r²SCAN predicts that MnPtIn (P63/mmc) has a magnetic moment per formula unit of 4.22 μB.